Compound; Space group; Functional; Result
NiPd2Sn4; R-3m, no. 166; DFT (r2SCAN); unit cell volume (hexagonal axes, 21 atoms) 424.6 Å³
CuPt-ordered GaAlAs2; R3m; DFT (PBE); "unit cell volume (hexagonal axes) 285.0 Å³; number of atoms in the cell 12"
Zn4Ta2O9; P-3c1, no. 165; DFT (r2SCAN); unit cell volume (30 atoms) 327.9 Å³
Ca3BN3; P4/mmm, no. 123; hybrid DFT (HSE06); "unit cell volume (7 atoms) 102.6 Å³; volume per atom 14.66 Å³"
Ca5AsP7; Cm, no. 8; DFT (r2SCAN); unit cell volume (Z = 2) 592.6 Å³
Li2B2S5; Fmm2, no. 42; DFT (r2SCAN); "unit cell volume 729.7 Å³; number of formula units Z 4"
CuPSe; Pmn21; hybrid DFT (HSE06); "unit cell volume 107.2 Å³; number of formula units Z 2"
Bi2O2Se; I4/mmm, no. 139; revPBE; unit cell volume (10 atoms) 195.4 Å³
Cd2Zn4Se3Te3; P3m1; DFT (PBEsol); unit cell volume (12 atoms) 324.0 Å³
Li4BaCd; P-3m1, no. 164; r2SCAN+rVV10; "unit cell volume 340.8 Å³; number of formula units Z 2; volume per atom 28.40 Å³"
CdZnSe2; R3m, no. 160; SevenNet-l3i5 (machine-learned potential); "unit cell volume (hexagonal axes) 320.8 Å³; number of atoms in the cell 12"
Sc4CoGa3; Pmm2, no. 25; DFT (PBEsol); unit cell volume (8 atoms) 144.4 Å³